First-principles data

Ca2Co3Au (#166) was studied in HSE06, where its volume of the unit cell (hexagonal axes) equals 333.4 Å³ and its number of formula units Z equals 3. Within BEEF-vdW, SnGeSi (#12) is found to have a volume of the unit cell of 319.3 Å³ and a number of atoms in the cell of 12. Within PBEsol, LuSbBi (#5) is found to have a volume of the unit cell (Z = 8) of 648.8 Å³. Within revPBE, SrAg4Sb2 (#166) is found to have a volume of the unit cell (hexagonal axes, 21 atoms) of 525.2 Å³ and a volume per atom of 25.01 Å³. Within PBEsol, NaSe (#12) is found to have a volume of the unit cell of 193.5 Å³ and a number of atoms in the cell of 8. 2H-CuGaO2 (P63/mmc) was studied in MACE-MPA-0 (machine-learned potential), where its volume of the unit cell (Z = 2) equals 91.82 Å³. demicheleite-(Br) (BiSBr) was studied in rev-vdW-DF2, where its volume of the unit cell (Z = 4) equals 330.7 Å³. Within r2SCAN, LaPtCrO6 (#163) is found to have a volume of the unit cell of 233.3 Å³ and a number of formula units Z of 2. HfSiC2 (#115) was studied in PBEsol, where its volume of the unit cell equals 51.73 Å³ and its number of atoms in the cell equals 4. Within EAM (force field), WMo3 (#10) is found to have a volume of the unit cell (4 atoms) of 63.00 Å³ and a volume per atom of 15.75 Å³. Within PET-OMAD-S (machine-learned potential), Ba2MgS2Cl2 (I4/mmm) is found to have a volume of the unit cell (14 atoms) of 378.1 Å³. Tl2PdSe2 (#36) was studied in vdW-DF3-opt2, where its volume of the unit cell equals 533.2 Å³ and its number of atoms in the cell equals 20. Na2SiTeO6 (#146) was studied in r2SCAN, where its volume of the unit cell (hexagonal axes, Z = 3) equals 341.1 Å³. BaRh2B2 (#139) was studied in r2SCAN, where its volume of the unit cell equals 174.9 Å³ and its number of atoms in the cell equals 10. CN2OTe2 (#19) was studied in rev-vdW-DF2, where its volume of the unit cell (Z = 4) equals 470.3 Å³. zhangpeishanite (BaFCl) was studied in r2SCAN, where its volume of the unit cell equals 140.0 Å³ and its number of atoms in the cell equals 6.